Simulation summary

compound & symmetry & functional & atomic volume [Å3/atom] \\
\hline
Si3P2 & C2/m & r2SCAN meta-GGA & 21 \\
IO4Pr4Sb & Cmmm, orthorhombic & DFT (PBE) & 23 \\